Computed values

## KAgTlAlS4 (space group I-4)
HSEsol results
theoretical smallest direct gap: 2.475 eV

## HfTi2C3 (space group P-3m1), spin-restricted
DFT-r2SCAN results
volume: 10.9 Å³/atom

## ZnPbSi4N2 (space group P-6m2), in the ZnPbGe4N2 lattice
r²SCAN+rVV10 results
mean distance to the nearest neighbour: 2.295 Å
mean distance from the Si site to its 3 nearest neighbours: 2.241 Å

## Rb4LaAc3S8 (space group R-3m)
r²SCAN+rVV10 results
electrons per atom (filled shells, Ac 5f): 0.5
band centre from the valence band top (filled shells, Ac 5f): -1.75 eV
electrons per atom (filled shells, S 3p): 4.9
band centre from the valence band top (filled shells, S 3p): -0.80 eV

## BaInO3 (space group Pm-3m)
DFT (LDA) results
volume: 14.3 Å³/atom

## vacancy-ordered double perovskite cesium hexachloroplatinate, uniaxial strain ε = +0.8% along [110]
vdW-DF3-opt1 results
remark: doubtful
electron effective mass: 0.72 m_e

## Cu2ZnO3 (space group Pmmn)
r²SCAN+U results
field gradient Vzz (Cu): -9.45 ×10²¹ V/m²
field gradient's asymmetry (Cu): 0.08
quadrupole coupling size (Cu): 50.2 MHz
highest NQR line (Cu): 25.2 MHz
field gradient Vzz (Zn): -4.49 ×10²¹ V/m²
field gradient's asymmetry (Zn): 0.06

## MoCrIr6 (space group P4/mmm)
MACE-MPA-0 (machine-learned potential) results
elastic constant C44: 258.8 GPa
Poisson's ratio (Hill average): 0.226
longitudinal speed of sound in a polycrystal: 5.885 km/s
transverse speed of sound in a polycrystal: 3.502 km/s
elastic Debye temperature: 474.6 K

## LiAgAsCl6 (space group C2)
DFT-HSE06 results
remark: doubtful: the average over energy may be far from the value at the Fermi level itself, and can even change the other way
density of states within about 0.2 eV of the Fermi level: 0.361 states/eV per atom

## β′-Mg9Si5
HSE06 + spin-orbit coupling results
undoped Seebeck coefficient (a, 300 K): -343 μV/K
undoped Seebeck coefficient (a, 600 K): -233 μV/K
undoped Seebeck coefficient (a, 900 K): -147 μV/K
undoped Seebeck coefficient (c, 600 K): 71 μV/K
undoped Seebeck coefficient (c, 900 K): 43 μV/K

## GaAl2P3 (space group Imm2)
DFT-r2SCAN results
lowest optical phonon at the zone centre (negative if imaginary): 128.0 cm⁻¹
mean lattice thermal conductivity at 300 K: 46.37 W/(m K)
mean lattice thermal conductivity at 300 K with a single isotope of each element: 47.62 W/(m K)

## Sb2Te2O7 (space group C2/m)
r²SCAN+rVV10 results
volume: 15.9 Å³/atom